DFT results

When amorphous Hf74Si18Al8 oxide is calculated with r²SCAN with HSE06's shift (remark: a learned potential made the glass), the theoretical Eg (Tauc) is 5.853 eV and the RI at 633 nm is 1.930.
When amorphous Hf64Al36 oxide is calculated with r²SCAN with HSE06's shift (remark: a learned potential made the glass), the theoretical Eg (Tauc) is 5.60 eV and the RI at 633 nm is 1.970.
When amorphous ZrO2–HfO2 (85 mol% ZrO2, 15 mol% HfO2) is calculated with r²SCAN with HSE06's shift (remark: a learned potential made the glass), the theoretical Eg (Tauc) is 5.104 eV and the RI at 633 nm is 2.180.
When amorphous (ZrO2)0.787(Al2O3)0.067(Nb2O5)0.056(SiO2)0.09 is calculated with r²SCAN with HSE06's shift (remark: a learned potential made the glass), the theoretical Eg (Tauc) is 4.640 eV and the RI at 633 nm is 2.116.
When amorphous (PbO)0.5(TiO2)0.5 is calculated with r²SCAN with HSE06's shift (remark: a learned potential made the glass), the theoretical Eg (Tauc) is 3.50 eV.
We ran r²SCAN with HSE06's shift on amorphous (ZrO2)0.625(HfO2)0.333(La2O3)0.042 (remark: a learned potential made the glass) and found that its theoretical Eg (Tauc) is 5.248 eV and its RI at 633 nm is 2.146.
We ran r²SCAN with HSE06's shift on amorphous (Ta2O5)0.667(SrO)0.333 (remark: a learned potential made the glass) and found that its theoretical Eg (Tauc) is 4.684 eV and its RI at 633 nm is 1.992.
When amorphous Si92Al8 oxynitride with 90% N is calculated with r²SCAN with HSE06's shift (remark: a learned potential made the glass), the theoretical Eg (Tauc) is 4.693 eV and the RI at 633 nm is 2.007.
We ran r²SCAN with HSE06's shift on amorphous Hf51Sc49 oxide (remark: a learned potential made the glass) and found that its theoretical Eg (Tauc) is 5.425 eV and its RI at 633 nm is 2.102.
We ran r²SCAN with HSE06's shift on amorphous Si87Ge7Al6 oxide (remark: a learned potential made the glass) and found that its theoretical Eg (Tauc) is 6.710 eV and its RI at 633 nm is 1.455.
When amorphous (B2O3)0.297(SiO2)0.338(GeO2)0.311(P2O5)0.054 is calculated with r²SCAN with HSE06's shift (remark: a learned potential made the glass), the theoretical Eg (Tauc) is 6.194 eV and the RI at 633 nm is 1.518.
When amorphous (SiO2)0.75(B2O3)0.25 is calculated with r²SCAN with HSE06's shift (remark: a learned potential made the glass), the theoretical Eg (Tauc) is 8.311 eV and the RI at 633 nm is 1.466.